Calculated properties

ordered ZnSnAs<sub>1.5</sub>Sb<sub>0.5</sub> (space group C2, no. 5) by r²SCAN → lattice constant a 13.38 angstrom, b-axis length 5.975 angstrom, lattice parameter c 5.981 angstrom, ρ<sub>calc</sub> 5.543 g/cc, mean nearest-neighbour distance 2.528 angstrom, angle between the a and c axes of the conventional cell 116.5 °
TlHoS2 (space group R-3m) by r²SCAN+rVV10 and r²SCAN → mean longitudinal optical phonon energy 28 meV
Sc4RuPt3 (space group I4/mmm) by r²SCAN → elastic shear modulus 52.6 GPa, modulus of elasticity in tension 141 GPa, Poisson's ratio 0.34, ρ<sub>calc</sub> 10.4 g/cc, bulk modulus under hydrostatic loading 152 GPa, universal anisotropy 0.21
thorium tetraboride (space group P4/mbm, no. 127) by r²SCAN → room-temperature resistivity 9.8 μΩ·cm
tricopper silicide (space group I4/mmm, no. 139) by r²SCAN → electron–phonon coupling constant λ 0.26, Σλ_ν/λ for the three lowest phonon branches (ν = 1–3) 32 %, superconducting transition temperature 0.00 K, anisotropic T<sub>c</sub> 0.00 K, phonon-enhanced Sommerfeld coefficient 3.2 mJ/(K² mol of formula units), N(E<sub>F</sub>) for both spins 0.27 per eV per atom
Ca<sub>2</sub>Zn<sub>2</sub>Ga (space group Immm, no. 71) by r²SCAN → absorptive part of the interband relative permittivity at 0.5 eV 27, absorptive part of the interband relative permittivity at 0.75 eV 33, absorptive part of the interband relative permittivity at 1 eV 23, absorptive part of the interband relative permittivity at 1.25 eV 38, absorptive part of the interband relative permittivity at 1.5 eV 33, absorptive part of the interband relative permittivity at 2 eV 18
Na<sub>2</sub>HfTe<sub>3</sub> (space group C2/m, no. 12) by r²SCAN shifted to the HSE06 gap + spin-orbit coupling → calculated blueshift of the absorption onset from the bandgap 0.40 eV, photon energy hν at the 10 per micron onset of direct absorption 1.89 eV, linear absorption coefficient (direct transitions, 589 nm) 23 per μm, ideal solar cell efficiency for a 0.5 μm thick absorber with direct absorption only 21.0 %
Li<sub>5</sub>InTe<sub>4</sub> (space group P-42m, no. 111) by HSE → calculated direct gap E<sub>g</sub>^dir 1.49 eV
BaCaV<sub>2</sub>O<sub>7</sub> (space group Pnma, no. 62), (100)-oriented surface, terminated by O over Ba, from the bulk band edges by r²SCAN → surface electron affinity 3.13 eV
FeIr2Cd3 (space group P4/mmm), on the lattice of FeIr2Al3 by PBEsol+DMFT → max. long-lived d moment (PM state) 1.772 Bohr magnetons, instantaneous d-shell moment (maximum over sites) 2.188 Bohr magnetons, QP mass enhancement 3.158
Cu<sub>3</sub>Zn(OH)<sub>6</sub>Cl<sub>2</sub> (space group P-3m1, no. 164) by r²SCAN+U+rVV10 → saturation magnetization 0.18 T
NbPt<sub>9</sub>Sn<sub>2</sub> (space group P4/mmm, no. 123) by r²SCAN → elastic shear modulus 67.6 GPa, modulus of elasticity in tension 185 GPa, Poisson's ratio 0.37, ρ<sub>calc</sub> 17.9 g/cc, bulk modulus under hydrostatic loading 229 GPa, universal anisotropy 0.14
Y<sub>5</sub>Mg<sub>4</sub>Ru (space group P4/mmm, no. 123) by r²SCAN → shortest Y–Ru distance 2.99 angstrom, shortest Y–Mg distance 3.28 angstrom
AlN/GaN heterojunction, (10−10) orientation, at the in-plane lattice constant of Al<sub>0.5</sub>Ga<sub>0.5</sub>N by HSE06 + spin-orbit coupling (remark: this method failed a lab check: barrier for holes) → band offset VBM(AlN) − VBM(GaN) -0.911 eV; vs lab value: the interface of AlN with GaN: valence band offset 0.6 eV (GaN's edge is the higher, film, GaN grown on AlN, approximate, XPS)
Pt<sub>5</sub>GaP (space group P4/mmm, no. 123) by HSE → calculated band gap with SOC 0.00 eV
LaRhPdSnAs (space group P4/nmm) by r²SCAN → density of states at the Fermi level 0.47 per eV per atom
K<sub>2</sub>CuVS<sub>4</sub> (space group Fddd, no. 70) by r²SCAN + spin-orbit coupling (remark: The undoped crystal's own electrons and holes change the coefficient by 10 μV/K or more up to 10¹⁸ per cm³ at 900 K, and the second set's often at heavier doping and lower temperature too. Those values hang on the gap, and on giving electrons and holes the same relaxation time. r2SCAN usually makes a gap too narrow. HSE06 gives these bands a gap of 2.29 eV) → undoped conductivity σ divided by scattering time τ at 900 K 0.0020 ×10¹⁸ per Ω m s
Rb<sub>2</sub>Cu<sub>3</sub>CrF<sub>12</sub> (space group C2/m, no. 12) by r²SCAN+U → energy above the convex hull 20 meV/atom, ρ<sub>calc</sub> 3.90 g/cc
WNiIr (space group Imm2, no. 44) by r²SCAN → main component V<sub>zz</sub> of the EFG tensor at W 2.46 ×10²¹ V/m², main component V<sub>zz</sub> of the EFG tensor at Ni 1.99 ×10²¹ V/m², η<sub>Q</sub>(Ni) 0.15, unsigned quadrupole coupling constant (QCC) of Ni 7.79 MHz, highest Ni NQR frequency 3.91 MHz
NaAlSnO4 (space group I-4) by GGA-PBEsol → CBM effective mass 0.45 m0
BiCuNiS3 (space group P212121), at 600 K by r²SCAN → upper cut-off frequency enclosing 50% of the integrated spectral thermal conductivity κ(ω) 25 cm^-1, upper cut-off frequency enclosing 90% of the integrated spectral thermal conductivity κ(ω) 71 cm^-1
BaGa<sub>2</sub>Ge<sub>2</sub>O<sub>8</sub> (space group C2/c, no. 15) by r²SCAN → average net Bader charge per Ba atom 1.70 e, average net Bader charge per Ga atom 1.98 e, average net Bader charge per Ge atom 2.49 e, average net Bader charge per O atom -1.33 e
MgCa<sub>2</sub>S<sub>3</sub> (space group Immm, no. 71) by r²SCAN → speed of sound (shear waves, polycrystal) 4.126 km s⁻¹, elastic Debye temperature θ<sub>D</sub> 490.3 K
CaSc<sub>2</sub>Pd<sub>3</sub> (space group P4/mmm, no. 123) by r²SCAN → electron–phonon coupling constant λ 0.25, Σλ_ν/λ for the three lowest phonon branches (ν = 1–3) 29 %, superconducting transition temperature 0.00 K, anisotropic T<sub>c</sub> 0.00 K, phonon-enhanced Sommerfeld coefficient 10 mJ/(K² mol of formula units), N(E<sub>F</sub>) for both spins 0.57 per eV per atom
FeCoAs (space group P-62m), elements: metals by r²SCAN → lowest formation energy of an A<sub>B</sub> + B<sub>A</sub> antisite defect pair 0.40 eV
C<sub>6</sub>H<sub>8</sub>Cl<sub>2</sub>CuN<sub>4</sub> (space group P-1, no. 2) by r²SCAN+rVV10 shifted to the HSE06 gap → n (λ = 589 nm, E at 18° to a) 1.66, n<sub>b</sub>(589 nm) 1.82, index of refraction at 589 nm for light polarized 17° from the c-axis 1.85
TmZrSb (space group I4/mmm, no. 139), Sb-121 Mossbauer data by r²SCAN → antimony isomer shift referenced to InSb 2.19 mm/s, nuclear quadrupole coupling constant of antimony -0.78 mm/s, main component V<sub>zz</sub> of the EFG tensor at Sb 1.78 ×10²¹ V/m², η<sub>Q</sub>(Sb) 0.00
Au3AgNi2 (space group P4/mmm) by HSE (remark: doubtful: the cell isn't fully relaxed) → total magnetic moment per atom 0.34 μB/atom
Ba2SrSeO6 (space group Fm-3m), interstitial Sr by r²SCAN with HSE06 band edges (remark: further charges may be stable) → (+2/0) CTL above the VBM 2.62 eV, (+2/0) CTL below the CBM 1.94 eV
K4HfSe4 (space group P42/nmc) by r²SCAN+rVV10 → mean atomic volume 34.0 Å^3/atom
orthorhombic calcium titanate by r²SCAN → centre of the most intense infrared absorption band 22 cm^-1, highest infrared intensity among the vibrational modes 2668 km/mol, combined IR intensity of all vibrational modes 10020 km/mol, highest polar longitudinal optical phonon frequency 778 cm^-1
molybdenum sesquisulfide (space group P2<sub>1</sub>/m, no. 11), (10-2)-oriented surface, terminated by S (out of MoS) over Mo and S by r²SCAN → work function 4.43 eV